ScInF4 [C2/c], electrons
functional: r2SCAN with spin–orbit coupling
Seebeck coefficient at 600 K and a carrier concentration of 1e+18 cm⁻³: -732 uV/K
Seebeck coefficient at 600 K and a carrier concentration of 1e+19 cm⁻³: -534 uV/K
Seebeck coefficient at 600 K and a carrier concentration of 1e+20 cm⁻³: -336 uV/K
Seebeck coefficient at 600 K and a carrier concentration of 1e+21 cm⁻³: -153 uV/K

SrIr2Ge2 [I4/mmm], electrons
functional: r2SCAN with spin–orbit coupling
remark: The undoped crystal's own electrons and holes change the coefficient by 10 μV/K or more up to 10²¹ per cm³ at 300 K, up to 10²¹ at 600 K and up to 10²¹ at 900 K, and the second set's often at heavier doping and lower temperature too. Those values hang on the overlap, and on giving electrons and holes the same relaxation time. HSE06 gives these bands no gap
Seebeck coefficient at 600 K and a carrier concentration of 1e+18 cm⁻³: -1 uV/K
Seebeck coefficient at 600 K and a carrier concentration of 1e+19 cm⁻³: -1 uV/K
Seebeck coefficient at 600 K and a carrier concentration of 1e+20 cm⁻³: -1 uV/K
Seebeck coefficient at 600 K and a carrier concentration of 1e+21 cm⁻³: -1 uV/K

AgPb2Br5 [C2/c], electrons
functional: r2SCAN with spin–orbit coupling
Seebeck coefficient at 600 K and a carrier concentration of 1e+18 cm⁻³: -703 uV/K
Seebeck coefficient at 600 K and a carrier concentration of 1e+19 cm⁻³: -504 uV/K
Seebeck coefficient at 600 K and a carrier concentration of 1e+20 cm⁻³: -306 uV/K
Seebeck coefficient at 600 K and a carrier concentration of 1e+21 cm⁻³: -109 uV/K

KPrPdO3 [C2/m], holes
functional: r2SCAN with spin–orbit coupling
remark: The undoped crystal's own electrons and holes change the coefficient by 10 μV/K or more up to 10¹⁸ per cm³ at 600 K and up to 10²⁰ at 900 K, and the second set's often at heavier doping and lower temperature too. Those values, of which some even have their sign reversed, hang on the gap, and on giving electrons and holes the same relaxation time. r2SCAN usually makes a gap too narrow. In the DFT code and without spin-orbit coupling, HSE06 gives these bands a gap of 2.33 eV
Seebeck coefficient at 600 K and a carrier concentration of 1e+18 cm⁻³: 451 uV/K
Seebeck coefficient at 600 K and a carrier concentration of 1e+19 cm⁻³: 598 uV/K
Seebeck coefficient at 600 K and a carrier concentration of 1e+20 cm⁻³: 404 uV/K
Seebeck coefficient at 600 K and a carrier concentration of 1e+21 cm⁻³: 202 uV/K

Sr8PtSi2O14 [C2], electrons
functional: r2SCAN with spin–orbit coupling
Seebeck coefficient at 600 K and a carrier concentration of 1e+18 cm⁻³: -733 uV/K
Seebeck coefficient at 600 K and a carrier concentration of 1e+19 cm⁻³: -534 uV/K
Seebeck coefficient at 600 K and a carrier concentration of 1e+20 cm⁻³: -335 uV/K
Seebeck coefficient at 600 K and a carrier concentration of 1e+21 cm⁻³: -124 uV/K

Bi6GeSe10 [R-3m], electrons
functional: r2SCAN with spin–orbit coupling
remark: The undoped crystal's own electrons and holes change the coefficient by 10 μV/K or more up to 10¹⁸ per cm³ at 300 K, up to 10¹⁹ at 600 K and up to 10¹⁹ at 900 K, and the second set's often at heavier doping and lower temperature too. Those values hang on the gap, and on giving electrons and holes the same relaxation time. r2SCAN usually makes a gap too narrow. HSE06 gives these bands a gap of 0.18 eV
Seebeck coefficient at 600 K and a carrier concentration of 1e+18 cm⁻³: -92 uV/K
Seebeck coefficient at 600 K and a carrier concentration of 1e+19 cm⁻³: -152 uV/K
Seebeck coefficient at 600 K and a carrier concentration of 1e+20 cm⁻³: -86 uV/K

C2H6N4NaO4P [C2/c], holes
functional: HSE06 with spin–orbit coupling
remark: The holes are so heavy that they may hop rather than move in bands, which the calculation assumes
Seebeck coefficient at 600 K and a carrier concentration of 1e+18 cm⁻³: 754 uV/K
Seebeck coefficient at 600 K and a carrier concentration of 1e+19 cm⁻³: 555 uV/K
Seebeck coefficient at 600 K and a carrier concentration of 1e+20 cm⁻³: 356 uV/K
Seebeck coefficient at 600 K and a carrier concentration of 1e+21 cm⁻³: 150 uV/K

Na5Y4Si4O16F [I-4], electrons
functional: r2SCAN with spin–orbit coupling
Seebeck coefficient at 600 K and a carrier concentration of 1e+18 cm⁻³: -502 uV/K
Seebeck coefficient at 600 K and a carrier concentration of 1e+19 cm⁻³: -307 uV/K
Seebeck coefficient at 600 K and a carrier concentration of 1e+20 cm⁻³: -131 uV/K

Ag2InBSe4 [I-4], electrons
functional: HSE06 with spin–orbit coupling
Seebeck coefficient at 600 K and a carrier concentration of 1e+18 cm⁻³: -329 uV/K
Seebeck coefficient at 600 K and a carrier concentration of 1e+19 cm⁻³: -151 uV/K
Seebeck coefficient at 600 K and a carrier concentration of 1e+20 cm⁻³: -46 uV/K

MgZnTeSe [R3m], holes
functional: HSE06 with spin–orbit coupling
Seebeck coefficient at 600 K and a carrier concentration of 1e+18 cm⁻³: 520 uV/K
Seebeck coefficient at 600 K and a carrier concentration of 1e+19 cm⁻³: 325 uV/K
Seebeck coefficient at 600 K and a carrier concentration of 1e+20 cm⁻³: 144 uV/K
Seebeck coefficient at 600 K and a carrier concentration of 1e+21 cm⁻³: 46 uV/K

Bi7O5F11 [C2], electrons
functional: HSE06 with spin–orbit coupling
Seebeck coefficient at 600 K and a carrier concentration of 1e+18 cm⁻³: -693 uV/K
Seebeck coefficient at 600 K and a carrier concentration of 1e+19 cm⁻³: -495 uV/K
Seebeck coefficient at 600 K and a carrier concentration of 1e+20 cm⁻³: -299 uV/K
Seebeck coefficient at 600 K and a carrier concentration of 1e+21 cm⁻³: -119 uV/K

BaGa4O7 [Pmn2_1], electrons
functional: r2SCAN with spin–orbit coupling
Seebeck coefficient at 600 K and a carrier concentration of 1e+18 cm⁻³: -452 uV/K
Seebeck coefficient at 600 K and a carrier concentration of 1e+19 cm⁻³: -258 uV/K
Seebeck coefficient at 600 K and a carrier concentration of 1e+20 cm⁻³: -98 uV/K

SiSeS [Ima2], holes
functional: HSE06 with spin–orbit coupling
Seebeck coefficient at 600 K and a carrier concentration of 1e+18 cm⁻³: 712 uV/K
Seebeck coefficient at 600 K and a carrier concentration of 1e+19 cm⁻³: 514 uV/K
Seebeck coefficient at 600 K and a carrier concentration of 1e+20 cm⁻³: 316 uV/K
Seebeck coefficient at 600 K and a carrier concentration of 1e+21 cm⁻³: 124 uV/K

Ca3C3Se [P-6m2], holes
functional: r2SCAN with spin–orbit coupling
Seebeck coefficient at 600 K and a carrier concentration of 1e+18 cm⁻³: 604 uV/K
Seebeck coefficient at 600 K and a carrier concentration of 1e+19 cm⁻³: 408 uV/K
Seebeck coefficient at 600 K and a carrier concentration of 1e+20 cm⁻³: 222 uV/K
Seebeck coefficient at 600 K and a carrier concentration of 1e+21 cm⁻³: 78 uV/K

ordered Hg0.75Cd0.25S [I-42m], holes
functional: r2SCAN with spin–orbit coupling
remark: The undoped crystal's own electrons and holes change the coefficient by 10 μV/K or more up to 10¹⁸ per cm³ at 300 K, up to 10¹⁹ at 600 K and up to 10²⁰ at 900 K, and the second set's often at heavier doping and lower temperature too. Those values, of which some even have their sign reversed, hang on the gap, and on giving electrons and holes the same relaxation time. r2SCAN usually makes a gap too narrow. HSE06 gives these bands a gap of 0.82 eV
Seebeck coefficient at 600 K and a carrier concentration of 1e+18 cm⁻³: -92 uV/K
Seebeck coefficient at 600 K and a carrier concentration of 1e+19 cm⁻³: 307 uV/K
Seebeck coefficient at 600 K and a carrier concentration of 1e+20 cm⁻³: 271 uV/K
Seebeck coefficient at 600 K and a carrier concentration of 1e+21 cm⁻³: 105 uV/K

ordered Mg0.5Cd0.5Te [P3m1], holes
functional: HSE06 with spin–orbit coupling
Seebeck coefficient at 600 K and a carrier concentration of 1e+18 cm⁻³: 564 uV/K
Seebeck coefficient at 600 K and a carrier concentration of 1e+19 cm⁻³: 370 uV/K
Seebeck coefficient at 600 K and a carrier concentration of 1e+20 cm⁻³: 196 uV/K
Seebeck coefficient at 600 K and a carrier concentration of 1e+21 cm⁻³: 63 uV/K

potassium hexahydro-closo-hexaborate [Fm-3m], electrons
functional: HSE06 with spin–orbit coupling
Seebeck coefficient at 600 K and a carrier concentration of 1e+18 cm⁻³: -729 uV/K
Seebeck coefficient at 600 K and a carrier concentration of 1e+19 cm⁻³: -531 uV/K
Seebeck coefficient at 600 K and a carrier concentration of 1e+20 cm⁻³: -337 uV/K
Seebeck coefficient at 600 K and a carrier concentration of 1e+21 cm⁻³: -175 uV/K

calcium magnesium silicide [Pnma], electrons
functional: HSE06 with spin–orbit coupling
Seebeck coefficient at 600 K and a carrier concentration of 1e+19 cm⁻³: -347 uV/K
Seebeck coefficient at 600 K and a carrier concentration of 1e+20 cm⁻³: -232 uV/K
Seebeck coefficient at 600 K and a carrier concentration of 1e+21 cm⁻³: -87 uV/K

Ba4As2S [I-42d], electrons
functional: HSE06 with spin–orbit coupling
Seebeck coefficient at 600 K and a carrier concentration of 1e+18 cm⁻³: -582 uV/K
Seebeck coefficient at 600 K and a carrier concentration of 1e+19 cm⁻³: -385 uV/K
Seebeck coefficient at 600 K and a carrier concentration of 1e+20 cm⁻³: -201 uV/K
Seebeck coefficient at 600 K and a carrier concentration of 1e+21 cm⁻³: -64 uV/K

Ti(TeO3)2 [P2_1/c], electrons
functional: HSE06 with spin–orbit coupling
Seebeck coefficient at 600 K and a carrier concentration of 1e+18 cm⁻³: -630 uV/K
Seebeck coefficient at 600 K and a carrier concentration of 1e+19 cm⁻³: -434 uV/K
Seebeck coefficient at 600 K and a carrier concentration of 1e+20 cm⁻³: -254 uV/K
Seebeck coefficient at 600 K and a carrier concentration of 1e+21 cm⁻³: -130 uV/K

BaAgRhF6 [P312], electrons
functional: HSE06 with spin–orbit coupling
Seebeck coefficient at 600 K and a carrier concentration of 1e+18 cm⁻³: -806 uV/K
Seebeck coefficient at 600 K and a carrier concentration of 1e+19 cm⁻³: -608 uV/K
Seebeck coefficient at 600 K and a carrier concentration of 1e+20 cm⁻³: -410 uV/K
Seebeck coefficient at 600 K and a carrier concentration of 1e+21 cm⁻³: -211 uV/K

double perovskite strontium aluminum tantalate [Fm-3m], holes
functional: HSE06 with spin–orbit coupling
Seebeck coefficient at 600 K and a carrier concentration of 1e+18 cm⁻³: 796 uV/K
Seebeck coefficient at 600 K and a carrier concentration of 1e+19 cm⁻³: 598 uV/K
Seebeck coefficient at 600 K and a carrier concentration of 1e+20 cm⁻³: 400 uV/K
Seebeck coefficient at 600 K and a carrier concentration of 1e+21 cm⁻³: 208 uV/K

yttrium pyrogermanate [P4_32_12], electrons
functional: r2SCAN with spin–orbit coupling
Seebeck coefficient at 600 K and a carrier concentration of 1e+18 cm⁻³: -489 uV/K
Seebeck coefficient at 600 K and a carrier concentration of 1e+19 cm⁻³: -294 uV/K
Seebeck coefficient at 600 K and a carrier concentration of 1e+20 cm⁻³: -123 uV/K

Bi2OS2 [Cmc21], holes
functional: HSE06 with spin–orbit coupling
Seebeck coefficient at 600 K and a carrier concentration of 1e+18 cm⁻³: 584 uV/K
Seebeck coefficient at 600 K and a carrier concentration of 1e+19 cm⁻³: 387 uV/K
Seebeck coefficient at 600 K and a carrier concentration of 1e+20 cm⁻³: 199 uV/K
Seebeck coefficient at 600 K and a carrier concentration of 1e+21 cm⁻³: 69 uV/K